DFT results

crystal & symmetry & theory & bulk modulus B0 [GPa] \\
\hline
La5Co2B6 & R-3m & DFT-r2SCAN & 74 \\
HfTi₂Zn₃ & P4/mmm, tetragonal & DFT-r2SCAN & 119 \\
CsNa₂Cl₃ & P3̄m1, trigonal & PET-OMAD-S (machine-learned potential) & 21 \\
SnTaSe₂ & P6₃/mmc, hexagonal & DFT-r2SCAN & 67 \\
MnPt₂Ni₃ & Pmmm, orthorhombic & PET-OMat-S (machine-learned potential) & 176 \\
Y₅P₄Te & Immm, orthorhombic & DFT-r2SCAN & 85 \\
Pd₆PtGa & P4/mmm, tetragonal & DFT-r2SCAN & 192 \\
Pr₄SiSe₃ & I4/mmm, tetragonal & r2SCAN+rVV10 & 74 \\